Computed values

1. Sm2O2S (samarium oxysulfide) (space group No. 164): PBEsol, with HSE06's band energies momentum scattering time of holes 9 fs, c-axis hole mobility (tetragonal, trigonal or hexagonal crystal) 5 cm²/(V s), μ_p along the axis of maximum hole mobility, from full matrix elements 18 cm²/(V s), magnitude of the thermoelectric power α for hole doping of 10¹⁸ cm⁻³ within that model 560 uV/K, hole DOS effective mass from the HSE06 band structure 2.63 m₀, electron mobility perpendicular to the c axis in a tetragonal, trigonal or hexagonal crystal 52 cm²/(V s)